{"compound": "AlB5As6", "space_group": "P-6m2, no. 187", "method": "SevenNet-l3i5+D3(BJ) (machine-learned potential)", "unit cell volume [Å³]": 224.5, "number of atoms in the cell": 12}
{"compound": "Sr2TiHfO6", "space_group": "P4/mmm, no. 123", "method": "MACE-MPA-0 (machine-learned potential)", "unit cell volume [Å³]": 132.1, "number of formula units Z": 1}
{"compound": "TiO2", "space_group": "P6222, no. 180", "method": "DFT-PBEsol", "unit cell volume (9 atoms) [Å³]": 177.4}
{"compound": "Pb8In15GaO40", "space_group": "Cm, no. 8", "method": "DFT-r2SCAN", "unit cell volume [Å³]": 1898, "number of formula units Z": 2}
{"compound": "BN", "space_group": "P-6m2", "method": "r2SCAN+rVV10", "unit cell volume (Z = 2) [Å³]": 35.13}
{"compound": "KH3Se2O6", "space_group": "Pbcn, no. 60", "method": "r2SCANh", "unit cell volume [Å³]": 635.0, "number of formula units Z": 4}
{"compound": "AgSbO2", "space_group": "Pmc21, no. 26", "method": "DFT (LDA)", "unit cell volume [Å³]": 113.0, "number of formula units Z": 2, "volume per atom [Å³]": 14.13}
{"compound": "Y4GeN3", "space_group": "P63/mmc, no. 194", "method": "DFT-r2SCAN", "unit cell volume [Å³]": 270.2, "number of formula units Z": 2}
{"compound": "NbPtSe4", "space_group": "C2/m, no. 12", "method": "PBE+D3(BJ)", "unit cell volume (Z = 2) [Å³]": 256.0}
{"compound": "CdZnS2", "space_group": "P3m1, no. 156", "method": "PET-OMat-S (machine-learned potential)", "unit cell volume [Å³]": 92.42, "number of atoms in the cell": 4}
{"compound": "Ca3Pt4ZnAl6", "space_group": "Immm, no. 71", "method": "DFT-r2SCAN", "unit cell volume (Z = 2) [Å³]": 534.0}
{"compound": "AcIrBeN", "space_group": "P4/nmm, no. 129", "method": "DFT-r2SCAN", "unit cell volume [Å³]": 127.4, "number of atoms in the cell": 8, "volume per atom [Å³]": 15.92}
{"compound": "BaHg2CTe", "space_group": "P3m1, no. 156", "method": "DFT-PBE", "unit cell volume [Å³]": 137.8, "number of atoms in the cell": 5}
{"compound": "HgS", "space_group": "P3m1, no. 156", "method": "DFT-PBEsol", "unit cell volume (Z = 20) [Å³]": 1019, "volume per atom [Å³]": 25.47}
{"compound": "cubic BaTiO3", "space_group": "Pm-3m, no. 221", "method": "DFT-PBEsol", "unit cell volume (5 atoms) [Å³]": 62.96, "volume per atom [Å³]": 12.59}
{"compound": "Mo", "method": "DFT-r2SCAN", "unit cell volume (2 atoms) [Å³]": 31.36}